Simulation summary

| compound | space group | case | method | result |
|---|---|---|---|---|
| tetragonal Ag₂LaCa | P4/mmm | - | DFT (r2SCAN) | E_hull 28 meV/atom; cohesive energy per atom 3.21 eV per atom; density of states at the Fermi energy 0.83 per eV per atom; unrenormalized Sommerfeld coefficient γ0 7.80 mJ/(mol K²); density 6.23 g/cm3 |
| tetragonal Rh₄ScB₄ | P4₂/nmc | - | DFT (r2SCAN) | E_hull 40 meV/atom; cohesive energy per atom 6.20 eV per atom; density of states at the Fermi energy 0.48 per eV per atom; unrenormalized Sommerfeld coefficient γ0 10.08 mJ/(mol K²); density 8.21 g/cm3 |
| tetragonal BiMgBaF | P4/nmm | - | PET-OMAD-S (machine-learned potential) | wavenumber of the lowest-lying optical phonon at the Brillouin zone centre (negative if imaginary) 54.81 cm-1; mean coefficient of linear thermal expansion at T = 300 K 19.43 ppm/K; Gruneisen gamma at 300 K 1.343; Cp(300 K) 97.64 J/(mol K); entropy (298.15 K) 159.16 J/(mol K) |
| tetragonal Co₂Mo₂W(110) | I4mm | 10.9-Å-thick slab | PBEsol+DMFT | electronic specific heat coefficient 24.750 mJ/(mol K²) |
| Ca2Cu15Al2 | R-3m | - | DFT (r2SCAN) | E_hull 41 meV/atom; cohesive energy per atom 3.79 eV per atom; density of states at the Fermi energy 0.38 per eV per atom; unrenormalized Sommerfeld coefficient γ0 16.7 mJ/(mol K²); density 6.86 g/cm3 |
| MnAu8Zn6 | R-3 | - | DFT (r2SCAN) | E_hull 75 meV/atom; cohesive energy per atom 2.80 eV per atom; density of states at the Fermi energy 0.28 per eV per atom; unrenormalized Sommerfeld coefficient γ0 10.1 mJ/(mol K²); density 12.75 g/cm3; formation energy per atom including spin-orbit coupling -0.179 eV per atom |
| hexagonal Pt₇Mg₁₂Ba₂ | P6̄ | - | DFT (r2SCAN) | E_hull 2 meV/atom; cohesive energy per atom 3.81 eV per atom; density of states at the Fermi energy 0.32 per eV per atom; unrenormalized Sommerfeld coefficient γ0 15.8 mJ/(mol K²); density 7.42 g/cm3; formation energy per atom including spin-orbit coupling -0.707 eV per atom |
| monoclinic Np₂InCl₈ | C2/m | - | r2SCAN+rVV10 | E_hull 94 meV/atom; cohesive energy per atom 4.20 eV per atom; density of states at the Fermi energy 0.59 per eV per atom; unrenormalized Sommerfeld coefficient γ0 15.2 mJ/(mol K²); density 5.23 g/cm3; formation energy per atom including spin-orbit coupling -2.083 eV per atom |
| monoclinic Cu₃O₂AsF₆ | C2/m | - | r2SCAN+rVV10 | E_hull 166 meV/atom; cohesive energy per atom 3.77 eV per atom; density of states at the Fermi energy 0.24 per eV per atom; unrenormalized Sommerfeld coefficient γ0 6.7 mJ/(mol K²); density 4.17 g/cm3 |
| HgBiP | P3m1 | - | DFT (PBEsol) | wavenumber of the lowest-lying optical phonon at the Brillouin zone centre (negative if imaginary) 64.55 cm-1; mean coefficient of linear thermal expansion at T = 300 K 21.35 ppm/K; Gruneisen gamma at 300 K 1.590; Cp(300 K) 75.54 J/(mol K); entropy (298.15 K) 145.77 J/(mol K) |
| Sc2MoMn3 | C2/m | - | DFT (r2SCAN) | E_hull 71 meV/atom; cohesive energy per atom 3.93 eV per atom; density of states at the Fermi energy 0.86 per eV per atom; unrenormalized Sommerfeld coefficient γ0 12.12 mJ/(mol K²); density 5.73 g/cm3 |
| tetragonal InCu₂Zr₂ | P4₂/mnm | - | DFT (r2SCAN) | E_hull 0.0 meV/atom; cohesive energy per atom 4.66 eV per atom; density of states at the Fermi energy 0.41 per eV per atom; unrenormalized Sommerfeld coefficient γ0 4.80 mJ/(mol K²); density 7.90 g/cm3 |
| Cu2(PO4)F | C2/c | - | DFT (r2SCAN) | vibrational contribution to the entropy at 50 K 11.2 J/(mol K); vibrational contribution to the entropy at 100 K 41.6 J/(mol K); vibrational contribution to the entropy at 200 K 104.0 J/(mol K); vibrational contribution to the entropy at 298 K 155.2 J/(mol K); vibrational contribution to the entropy at 600 K 268.8 J/(mol K); vibrational contribution to the entropy at 1000 K 363.2 J/(mol K) |
| trigonal HfLaSbO₆ | P312 | - | DFT (r2SCAN) | vibrational contribution to the entropy at 50 K 17.1 J/(mol K); vibrational contribution to the entropy at 100 K 54.0 J/(mol K); vibrational contribution to the entropy at 200 K 126.9 J/(mol K); vibrational contribution to the entropy at 298 K 189.0 J/(mol K); vibrational contribution to the entropy at 600 K 324.0 J/(mol K); vibrational contribution to the entropy at 1000 K 433.8 J/(mol K) |
| tetragonal Ru₂ThSi₂ | I4/mmm | - | DFT (r2SCAN) | vibrational contribution to the entropy at 50 K 13.0 J/(mol K); vibrational contribution to the entropy at 100 K 43.5 J/(mol K); vibrational contribution to the entropy at 200 K 99.0 J/(mol K); vibrational contribution to the entropy at 298 K 141.0 J/(mol K); vibrational contribution to the entropy at 600 K 222.5 J/(mol K); vibrational contribution to the entropy at 1000 K 285.0 J/(mol K) |
| tetragonal RuUAsO | P4/nmm | - | DFT (r2SCAN) | E_hull 0.0 meV/atom; cohesive energy per atom 6.18 eV per atom; density of states at the Fermi energy 0.40 per eV per atom; unrenormalized Sommerfeld coefficient γ0 3.72 mJ/(mol K²); density 10.94 g/cm3; formation energy per atom including spin-orbit coupling -1.810 eV per atom |